Calculated properties

Crystal & Space group & Theory & Result \\
\hline
Mg7Hg7ZnTcSe8S8 & Pm & r²SCAN+rVV10 & cell volume V 809.0 Å³; number of formula units Z 1 \\
monoclinic CuGe₂P₃ & Cm, #8 & MACE-MPA-0 (machine-learned potential) & unit-cell volume 229.7 Å³; number of atoms in the cell 12 \\
trigonal Ca₃As₂ & P3̄m1, #164 & r²SCAN+rVV10 & volume of the unit cell (5 atoms) 139.8 Å³; volume per atom 27.96 Å³ \\
tetragonal Hg₂ZnSe₂Te & I4̄m2, #119 & PET-OMat-S (machine-learned potential) & conventional cell volume (Z = 2) 361.5 Å³; volume per atom 30.13 Å³ \\
orthorhombic Sc₅SbBi₄ & Immm, #71 & DFT (LDA) & cell volume V (Z = 2) 500.0 Å³ \\
orthorhombic Fr₂PuO₃ & Cmc2₁, #36 & r²SCAN+U & unit cell volume 601.0 Å³; number of atoms in the cell 24 \\
monoclinic KFeS₂ & P2₁/c, #14 & DFT-r2SCAN & volume of the unit cell 394.9 Å³; number of atoms in the cell 16 \\
Ti3CoPd2Ge3 & Amm2 & DFT-r2SCAN & conventional cell volume 267.4 Å³; number of atoms in the cell 18 \\